Q: What does HSE06+D3 give for ZnPo (zinc polonide) (space group F-43m, cubic)?
A: The net spin moment is 0.00 μB/atom.

Task: estimate the r2SCAN result for SnGeO3 (space group R-3, rhombohedral).
Answer: formation energy -1.60 eV/atom

Q: What does HSE06 + SOC give for holes in the valence band of BiAsSe3 (space group P21/m, monoclinic)?
A: The Seebeck coefficient α for a doping density of 1e+18/cm³ at 900 K is 35 uV/K, the Seebeck coefficient α for a doping density of 1e+19/cm³ at 900 K is 425 uV/K, the Seebeck coefficient α for a doping density of 1e+20/cm³ at 900 K is 301 uV/K and the Seebeck coefficient α for a doping density of 1e+21/cm³ at 900 K is 125 uV/K.

Task: estimate the r2SCAN, from the Fermi surface result for Sc4Ni3Ga (space group R-3m, rhombohedral).
Answer: average plasma frequency 4.35 eV

Q: What does r2SCAN+rVV10 give for CsYSnBr6 (space group P312, trigonal)?
A: The electron effective mass in the ab plane is 1.7 m_e and the electron mass parallel to the c-axis is 3.8 m_e.

Q: What does r2SCAN+rVV10 give for Zn3SiAs4 (space group I-42m, tetragonal)?
A: The volume per atom is 21.5 Å^3/atom.

Task: estimate the r2SCAN+rVV10 result for Cm AlGa3N4(010) [wurtzite (11-20)] on P4mm BaTiO3(110).
Answer: work of separation (WoS) 1.55 J m-2, shortest interatomic distance across the interface 1.81 angstrom and interface dipole potential step ΔV 1.60 eV

Q: What does r2SCAN give for Ir2VGa (space group P4/mmm, tetragonal)?
A: The bulk modulus is 261 GPa.

Task: estimate the r2SCAN+rVV10 result for FeInIrS5 (space group P-1).
Answer: largest atomic magnetic moment 3.33 μ_B and J_s 0.00 T

Q: What does HSE06 + SOC give for electron carriers in Li2TaNbO6 (space group P4mm, tetragonal)?
A: The Seebeck coefficient α for a doping density of 1e+18/cm³ at 300 K is -537 uV/K, the Seebeck coefficient α for a doping density of 1e+19/cm³ at 300 K is -340 uV/K, the Seebeck coefficient α for a doping density of 1e+20/cm³ at 300 K is -156 uV/K and the Seebeck coefficient α for a doping density of 1e+21/cm³ at 300 K is -26 uV/K.

Task: estimate the r2SCAN result for beta-Y5Mg24 (remark: metallic, and in good metals electrons carry most of the heat).
Answer: B/G ratio 1.85, longitudinal elastic wave velocity (v_l) 5.46 km s⁻¹, transverse wave speed c_T 3.06 km s⁻¹, mean sound velocity v_m 3.41 km s⁻¹, θ_D 349 K and minimum lattice thermal conductivity κ_min 0.76 W m-1 K-1

Q: What does r2SCAN give for Cu5Au2Ga (space group I4/mmm, tetragonal)?
A: The volume per atom is 13.3 Å^3/atom.

Task: estimate the r2SCAN+rVV10 result for AlP(111)A/GaAs(111)B, fit 3 (remark: not checked against measurements).
Answer: barrier height for holes going from the film to the substrate -1.19 eV

Q: What does r2SCAN shifted to the HSE06 gap give for Tl2CuPdF6 (space group I4/mmm, tetragonal)?
A: The long-wavelength index of refraction is 1.99, the high-frequency dielectric constant ε_∞ is 3.98, the n(589 nm) is 2.10, the birefringence Δn at long wavelengths is 0.077, the double refraction for 589 nm light is 0.103 and the ν_d is 10.

Task: estimate the BEEF-vdW result for CdNbAu2 (space group P4/mmm).
Answer: lowest optical phonon frequency at Γ (imaginary shown as negative) 66.18 1/cm

Task: estimate the r2SCAN result for MgRu4Si3 (space group P4/mmm, tetragonal).
Answer: ruthenium 4d density of states at the Fermi energy per eV per ruthenium atom 0.68 and silicon 3p density of states at the Fermi energy per eV per silicon atom 0.11